1. Tl2VBr2Cl4 in C2/m, No. 12: r2SCAN+U+rVV10 isochoric heat capacity (50 K) 109.8 J/(mol K), isochoric heat capacity (100 K) 164.7 J/(mol K), isochoric heat capacity (200 K) 203.4 J/(mol K), isochoric heat capacity (298 K) 214.2 J/(mol K), isochoric heat capacity (600 K) 221.4 J/(mol K), isochoric heat capacity (1000 K) 223.2 J/(mol K)
2. Y2Al3Si2 in C2/m, No. 12: DFT (r2SCAN) specific heat at 300 K 0.514 J/(g K), electrons part of heat capacity 1.4 J/(mol K)
3. Ni4PdPt in F-43m: DFT (r2SCAN) energy above hull 101 meV/atom, cohesive energy 4.70 eV/atom, states at Fermi level 1.51 per eV per atom, unenhanced Sommerfeld coefficient 21.36 mJ/(mol K²), density 12.28 g/cm³, formation energy with spin-orbit coupling 0.036 eV/atom
4. MgMoIr2 in P4/mmm: PET-OMAD-S (machine-learned potential) lowest optical phonon at the zone centre (negative if imaginary) 109.9 cm⁻¹, mean linear thermal expansion coefficient at 300 K 7.147 10⁻⁶/K, mean Grüneisen parameter at 300 K 1.661, heat capacity at constant pressure at 300 K 93.64 J/(mol K), entropy at 298.15 K 125.36 J/(mol K)
5. amorphous Ni54Ta40P6: DFT (r2SCAN) (remark: a learned potential made the glass; some cells are partly ordered) states at Fermi level 0.76 per eV per atom, bare Sommerfeld coefficient 2.2 ×10⁻⁴ k_B/K per atom
6. C2H14CuF8N2O4V2 in P-1, No. 2: r2SCAN+U+rVV10 isochoric heat capacity (50 K) 76 J/(mol K), isochoric heat capacity (100 K) 188 J/(mol K), isochoric heat capacity (200 K) 333 J/(mol K), isochoric heat capacity (298 K) 419 J/(mol K), isochoric heat capacity (600 K) 568 J/(mol K), isochoric heat capacity (1000 K) 667 J/(mol K)
7. LaPd4Ge in Cmmm, No. 65: DFT (r2SCAN) energy above hull 0.0 meV/atom, cohesive energy 4.82 eV/atom, states at Fermi level 0.47 per eV per atom, unenhanced Sommerfeld coefficient 6.60 mJ/(mol K²), density 9.72 g/cm³
8. Fe4Rh3Pt2 in C2/m, No. 12: DFT (r2SCAN) energy above hull 64 meV/atom, cohesive energy 5.35 eV/atom, states at Fermi level 0.57 per eV per atom, unenhanced Sommerfeld coefficient 12.15 mJ/(mol K²), density 12.35 g/cm³, formation energy with spin-orbit coupling -0.196 eV/atom
9. Sr3Fe2SnO9 in P-3m1, No. 164: r2SCAN+U energy above hull 38 meV/atom, states at Fermi level 0.10 per eV per atom, unenhanced Sommerfeld coefficient 3.5 mJ/(mol K²), density 5.84 g/cm³, formation energy with spin-orbit coupling -2.308 eV/atom
10. Tb4FeCr3O12 in P-1, element: Tb: harmonic phonons (r2SCAN+rVV10, with PBEsol+U's Born charges) ratio of the lowest phonon gap's upper edge to its lower (1 if there is no gap) by r2SCAN 1.08, zero-point energy by r2SCAN 66.2 meV per atom, vibrational entropy at 298 K by r2SCAN 376 J/(mol K), harmonic heat capacity at 298 K by r2SCAN 382 J/(mol K), mean frequency of Tb's vibrations by r2SCAN 137 cm⁻¹, mean force constant of Tb by r2SCAN 231 N/m
11. Ni7Ag in Fm-3m, on the lattice of Cu7Ag: PBEsol+DMFT electronic heat capacity coefficient γ 229.60 mJ/(mol K²)
12. Au6Ge2Sb in C2/m: DFT (r2SCAN) energy above hull 89 meV/atom, cohesive energy 3.35 eV/atom, states at Fermi level 0.35 per eV per atom, unenhanced Sommerfeld coefficient 7.47 mJ/(mol K²), density 13.4 g/cm³, formation energy with spin-orbit coupling 0.075 eV/atom